Simulation summary

According to DFT-r2SCAN, a neutral Al vacancy in MgPt2Al (#123) (supercell of 32 atoms) has an average DOS within approximately ±0.4 eV of the Fermi level of 0.208 states/eV per atom. According to TM, Ti8PbGe3 (#44) (pressurized to 7.5 GPa) has an average DOS within approximately ±0.4 eV of the Fermi level of 0.754 states/eV per atom. At the HISS level, La4Ga2Si3Ge3 (C2) shows an average DOS within approximately ±0.4 eV of the Fermi level of 0.300 states/eV per atom. According to vdW-DF2, CaCu3Se3 (#148) has an average DOS within approximately ±0.4 eV of the Fermi level of 0.617 states/eV per atom. According to DFT-PBEsol, ScZr2Al (#123) has an average DOS within approximately ±0.4 eV of the Fermi level of 0.935 states/eV per atom, a Hill-averaged shear modulus G_H of 50.96 GPa, a Hill Young's modulus E_H of 129.2 GPa, an elastic constant C11 of 142.5 GPa, an elastic constant C12 of 74.39 GPa and an elastic constant C13 of 66.35 GPa. At the EV93 level, Ti3Nb2MoSi2 (#5) shows an average DOS within approximately ±0.4 eV of the Fermi level of 1.137 states/eV per atom. At the DFT-PBEsol level, Zn4InPbSi2As8 (Amm2) (-1% uniaxial strain along [010]) shows an average DOS within approximately ±0.4 eV of the Fermi level of 0.298 states/eV per atom, a total energy per atom referenced to zero strain of 0.443 meV/atom and a stress along the uniaxial loading direction (positive for tension) of -0.530 GPa. According to r2SCAN+rVV10, a P dopant on a S site (site 3 of 3) in Sc2Ge3S3Te3 (#160) (11.1% P doping) has an average DOS within approximately ±0.4 eV of the Fermi level of 0.245 states/eV per atom. At the r2SCAN-L level, a neutral Mg vacancy (next to 6 Mg, 2 Y and 4 Zn) in Mg7YZn5 (Cm) (26-atom cell) shows an average DOS within approximately ±0.4 eV of the Fermi level of 0.394 states/eV per atom. At the BEEF-vdW level, a Ge dopant on an Al site (9-fold site) in La3NiAl5 (#157) (1-in-15 replacement) shows an average DOS within approximately ±0.4 eV of the Fermi level of 0.678 states/eV per atom. At the LDA+U level, RuIrO4 (#65) shows an average DOS within approximately ±0.4 eV of the Fermi level of 0.516 states/eV per atom. According to DFT-HSE06, a neutral Sr vacancy (site 2 of 2) in BaSr2Cu (#160) (supercell of 28 atoms) has an average DOS within approximately ±0.4 eV of the Fermi level of 0.876 states/eV per atom. According to DFT-r2SCAN, Ni2AuZn (#12) has an average DOS within approximately ±0.4 eV of the Fermi level of 0.726 states/eV per atom, a spin polarisation in the vicinity of the Fermi level of -56.88 % and a maximum site-projected spin moment of 0.393 μB. At the DFT-HSE06 level, Mg2CoAl3 (#194) shows an average DOS within approximately ±0.4 eV of the Fermi level of 0.375 states/eV per atom. According to DFT (LDA), WSn3S2Se6 (#156) has an average DOS within approximately ±0.4 eV of the Fermi level of 0.306 states/eV per atom. According to DFT-PBEsol, TiCo2P2 (#164) (remark: doubtful: the average over energy may be far from the value at the Fermi level itself, and can even change the other way) has an average DOS within approximately ±0.4 eV of the Fermi level of 0.727 states/eV per atom. According to DFT-PBEsol, Ag2SnGeSi2P6 (#1) (P1 ordering, 71% unlike pairs) has an average DOS within approximately ±0.4 eV of the Fermi level of 0.136 states/eV per atom. At the r2SCAN-L level, a Cd dopant on an In site in Zr6PdIn (#200) (1-in-4 replacement) shows an average DOS within approximately ±0.4 eV of the Fermi level of 1.108 states/eV per atom. At the MS-B86bl level, WAlO4 (#71) (pressurized to 20 GPa) (remark: doubtful: the cells may differ in a second way, such as a distortion that only some of them made, so their differences needn't come from the stated change) shows an average DOS within approximately ±0.4 eV of the Fermi level of 0.466 states/eV per atom. At the DFT-HSE06 level, Mn6Ga2SnSi3 (#65) (remark: doubtful: it relaxed to a cell whose proportions differ from the given one's by over 8%) shows an average DOS within approximately ±0.4 eV of the Fermi level of 0.449 states/eV per atom, a spin polarisation in the vicinity of the Fermi level of -37.98 % and a maximum site-projected spin moment of 4.191 μB. At the DFT-HSE06 level, a neutral Pd-on-Ge antisite in Sr2Pd3Ge (R-3m) (24-atom cell) shows an average DOS within approximately ±0.4 eV of the Fermi level of 0.269 states/eV per atom. At the DFT-HSE06 level, a Cd dopant on an Al site in L12 Pt3Al (1-in-8 replacement) shows an average DOS within approximately ±0.4 eV of the Fermi level of 0.519 states/eV per atom. According to r2SCAN+SOC, a Cd dopant on a Sn site in Y6CoSn2 (#157) (1-in-6 replacement) has an average DOS within approximately ±0.4 eV of the Fermi level of 1.048 states/eV per atom. According to DFT-r2SCAN, neutral interstitial N in CaFe2Al3 (#63) (supercell of 24 atoms) has an average DOS within approximately ±0.4 eV of the Fermi level of 0.466 states/eV per atom, a spin polarisation in the vicinity of the Fermi level of -17.74 %, a total spin moment m_s of the cell of 13.09 μB and a maximum site-projected spin moment of 1.926 μB. According to DFT-PBEsol, Zr5TiZn4 (#123) has an average DOS within approximately ±0.4 eV of the Fermi level of 0.836 states/eV per atom. At the DFT (LDA) level, neutral interstitial H in Zr4C3Si (#194) (supercell of 64 atoms) (remark: doubtful) shows an average DOS within approximately ±0.4 eV of the Fermi level of 0.218 states/eV per atom. According to SCAN+rVV10, Ca6Ag5PdAl9 (#1) (well-separated dopants) has an average DOS within approximately ±0.4 eV of the Fermi level of 0.433 states/eV per atom. At the DFT-PBEsol level, CaCrNiAs2 (#119) (all spins aligned parallel) shows an average DOS within approximately ±0.4 eV of the Fermi level of 0.607 states/eV per atom, a spin polarisation in the vicinity of the Fermi level of 18.32 % and a maximum site-projected spin moment of 1.955 μB. According to DFT-HSE06, Fe6Pt4NiPd (#139) has an average DOS within approximately ±0.4 eV of the Fermi level of 0.417 states/eV per atom, a spin polarisation in the vicinity of the Fermi level of -54.83 % and a maximum site-projected spin moment of 3.499 μB. At the DFT-r2SCAN level, a Ge dopant on an Al site (site 1 of 2) in TiPd4Al3 (#166) (1-in-12 replacement) shows an average DOS within approximately ±0.4 eV of the Fermi level of 0.489 states/eV per atom. According to DFT-HSE06, a neutral Sn interstitial in Zr6AuSn2 (P31m) (27-atom cell) has an average DOS within approximately ±0.4 eV of the Fermi level of 0.531 states/eV per atom. At the DFT-r2SCAN level, neutral interstitial H in YPdAl5 (#123) (supercell of 28 atoms) shows an average DOS within approximately ±0.4 eV of the Fermi level of 0.260 states/eV per atom.